Calculated properties

- Ni2Bi2Sb (P63/mmc): r²SCAN conventional cell volume 217.0 Å³, number of formula units Z 2
- Nb3Si5C8 (#156): r²SCAN conventional cell volume 189.0 Å³, number of atoms in the cell 16
- ZnCuCo4S8 (#216): PET-OMat-S (machine-learned potential) conventional cell volume 873.0 Å³, number of atoms in the cell 56
- CsCoGeO4 (Pna21): PBE+U conventional cell volume 523.9 Å³, number of atoms in the cell 28, volume per atom 18.71 Å³
- TiMoN2 (#164): PBEsol conventional cell volume (4 atoms) 38.34 Å³
- C7H5ClN2O3 (P21/c): r²SCAN+rVV10 conventional cell volume (72 atoms) 755.3 Å³, volume per atom 10.49 Å³
- AgCuNiSn (#216): r²SCAN conventional cell volume 238.4 Å³, number of atoms in the cell 16
- ScCuAlIn (#47): PBEsol conventional cell volume 69.69 Å³, number of formula units Z 1
- LaYSc2Te6 (P21/m): r²SCAN+rVV10 conventional cell volume 618.2 Å³, number of formula units Z 2
- CaCoNiB2 (I-4m2): r²SCAN conventional cell volume (10 atoms) 122.5 Å³
- HfPd3Au2 (#65): HSE12 conventional cell volume (Z = 2) 196.7 Å³
- Ca9Ag2Zn7 (#10): r²SCAN conventional cell volume (18 atoms) 512.1 Å³, volume per atom 28.45 Å³
- Li2GeF6 (#162): r²SCAN conventional cell volume (Z = 1) 86.59 Å³
- Ni2SiO6 (#162): r²SCAN+U+rVV10 conventional cell volume (Z = 1) 72.63 Å³
- In2S2Se (Imm2): LDA conventional cell volume (10 atoms) 253.2 Å³
- orthorhombic tridymite (SiO2) (#20): AM05 conventional cell volume 333.9 Å³, number of formula units Z 8